crystal & space group & system & theory & remark & result \\
\hline
minrecordite (C$_{2}$CaO$_{6}$Zn) & - & V$_{\mathrm{Zn}}$ defect, at the chemical potential limit most favorable to the defect & r2SCAN with HSE06 band edges & further charges may be stable & formation energy at the VBM for charge state +2 4.08 eV; formation energy at the VBM for charge state -1 4.56 eV; formation energy at the VBM for charge state -2 6.69 eV \\
beta-PbO & Pbcm & Li on Pb's site, in the growth that favours it most & r2SCAN+rVV10 with HSE06 band edges & further charges may be stable & formation energy at the VBM for charge state +1 1.74 eV; formation energy at the VBM for charge state 0 1.58 eV; formation energy at the VBM for charge state -1 2.09 eV \\